Calculated properties

crystal, symmetry, system, theory, remark, result
UPb2S4, Pbam, -, r2SCAN+rVV10, -, E_above_hull 33 meV atom⁻¹; atomization energy per atom 4.63 eV/atom; D_calc 6.99 g/cc; formation energy E_f calculated with spin–orbit coupling (SOC) -1.057 eV/atom
BaPuCl6, R-3, -, r2SCAN+U, -, magnitude of e²qQ/h at the Cl site 12.0 MHz; highest ν_NQR(Cl) 6.03 MHz
a-Sc–O (40 at.% Sc and 60 at.% O), -, -, r2SCAN+rVV10, a learned potential made the glass, material density 3.79 g/cc
BaMo3OHS3, P2_1/m, -, r2SCAN meta-GGA, -, cell volume per atom 19.3 Å3/atom
CrK2H5, P4/mmm, -, r2SCAN meta-GGA, -, Vzz(K) -2.48 ×10²¹ V/m²; quadrupole asymmetry parameter for potassium 0.98; magnitude of e²qQ/h at the K site 3.61 MHz; highest ν_NQR(K) 2.08 MHz; Vzz(Cr) 8.92 ×10²¹ V/m²; quadrupole asymmetry parameter for chromium 0.00
Mo6V3Ta, P-1, -, r2SCAN meta-GGA, -, Vzz(Ta) 5.27 ×10²¹ V/m²; quadrupole asymmetry parameter for tantalum 0.27; magnitude of e²qQ/h at the Ta site 404 MHz; highest ν_NQR(Ta) 85.8 MHz
tetragonal MgGeP2 (110) covered by tetragonal AgGaSe2 (110), -, -, r2SCAN+rVV10, not checked against measurements, valence band discontinuity ΔEv (positive if higher in the film) 0.17 eV; conduction band discontinuity ΔEc (positive if higher in the film) -0.69 eV
double perovskite IrCeSr2O6, -, -, r2SCAN meta-GGA, -, bulk modulus divided by modulus of rigidity 2.82; longitudinal sound velocity vL 5.60 km/s; transverse speed of sound 2.75 km/s; vm 3.09 km/s; Debye temperature TD 381 K; glass limit of κ_lat 1.1 W m⁻¹ K⁻¹
Rb3NaPu2O9, P-3m1, -, r2SCAN meta-GGA, -, magnetic moment 0.00 μB/atom
ordered Mg0.2Cd0.8Se0.2Te0.8, Imm2, -, AK13, -, theoretical band-gap energy 2.08 eV
cubic calcium fluoride, -, Y substituting for Ca next to a Ca vacancy, PBE0, the host may rearrange around Y_Ca–v_Ca(-3); at or just beyond a band edge in HSE06, (−1/−3) thermodynamic transition level above the valence band edge 9.94 eV; (−1/−3) thermodynamic transition level below the conduction band edge 0.27 eV
Ti3InN2, P6_3/mmc, -, "r2SCAN, quasi-harmonic to first order", -, "direction-averaged linear expansion coefficient αL(300 K) computed with the r2SCAN functional 8.41 ppm/°C; mean αL (r²SCAN, 300–1000 K) 9.7 ppm/°C; average Grüneisen parameter at 300 K (r2SCAN) 1.64; αV BT (300 K, r²SCAN) 4.36 MPa/K"
NiV2O10P2, P2_1/c, -, r2SCAN+U, -, bulk modulus divided by modulus of rigidity 1.78; longitudinal sound velocity vL 7.13 km/s; transverse speed of sound 4.04 km/s; vm 4.49 km/s; Debye temperature TD 596 K; glass limit of κ_lat 1.7 W m⁻¹ K⁻¹
GaPt2La2, Cmmm, -, r2SCAN meta-GGA, -, "ε″ (interband, 0.5 eV) 51; ε″ (interband, 0.75 eV) 32; ε″ (interband, 1 eV) 27; ε″ (interband, 1.25 eV) 27; ε″ (interband, 1.5 eV) 24; ε″ (interband, 2 eV) 14"
Zn3BeS4, I-42m, -, GW (G0W0 from r2SCAN), -, theoretical Eg^dir 4.42 eV; quasiparticle residue at the top of the valence band 0.79; quasiparticle weight at the conduction band minimum 0.81; theoretical electronic band gap Eg with SOC included 4.40 eV; theoretical smallest direct gap including spin–orbit coupling (SOC) 4.40 eV
Bi2Pd2Ca, P2_1/m, -, r2SCAN meta-GGA, -, electron occupation of the 4d subshell per palladium atom 9.4; occupied Pd 4d band center relative to the Fermi level -3.10 eV; electron occupation of the 6s subshell per bismuth atom 1.8; occupied Bi 6s band center relative to the Fermi level -11.18 eV; electron occupation of the 6p subshell per bismuth atom 3.5; occupied Bi 6p band center relative to the Fermi level -3.04 eV